DFT-r2SCAN predicts that Sc4GeTe3 in Cmmm, #65 has an isochoric heat capacity (50 K) of 67.2 J/(mol K), an isochoric heat capacity (100 K) of 136.8 J/(mol K), an isochoric heat capacity (200 K) of 179.2 J/(mol K), an isochoric heat capacity (298 K) of 190.4 J/(mol K), an isochoric heat capacity (600 K) of 196.8 J/(mol K) and an isochoric heat capacity (1000 K) of 198.4 J/(mol K).
PBEsol+DMFT predicts that TiRu3 in Pm-3m, #221 has an electronic heat capacity coefficient γ of 12.704 mJ/(mol K²).
PBEsol+DMFT predicts that PtNi2 (001) in I4_1/amd, #141 (16.5 Å slab) (remark: doubtful: the k-mesh, or the interpolation on it, may be too coarse) has an electronic heat capacity coefficient γ of 34.83 mJ/(mol K²).
r²SCAN+rVV10 gives amorphous N40Si30B15H15 at 2.541 g/cm³ (remark: a learned potential made the glass) a vibrational entropy at 300 K of 1.109 k_B per atom and a zero-point energy of 134 meV/atom.